DFT results

formula & system & method & remark & result \\
\hline
amorphous Ta2O5 & ytterbium atom occupying a tantalum site & HSE06 & this method failed its lab check; a learned potential made the glass; often metastable & standard deviation over sites of the transition level above valence band (-2/-3) 0.25 eV \\
amorphous Zr2Al2O7 & nitrogen at an interstitial site & HSE06 & this method failed its lab check; a learned potential made the glass & standard deviation over sites of the transition level above valence band (+1/0) 0.61 eV; standard deviation over sites of the transition level above valence band (0/-1) 0.29 eV; standard deviation over sites of the transition level above valence band (-1/-2) 0.29 eV; standard deviation over sites of the transition level above valence band (-2/-3) 0.26 eV; standard deviation over sites of the transition level above valence band (+1/-1) 0.36 eV; standard deviation over sites of the transition level above valence band (-1/-3) 0.11 eV \\
amorphous Al2MgO4 & silver at an interstitial site & HSE06 & this method failed its lab check; a learned potential made the glass & standard deviation over sites of the transition level above valence band (+2/+1) 0.31 eV; standard deviation over sites of the transition level above valence band (+1/0) 0.59 eV; standard deviation over sites of the transition level above valence band (0/-1) 0.33 eV; standard deviation over sites of the transition level above valence band (+1/-1) 0.42 eV \\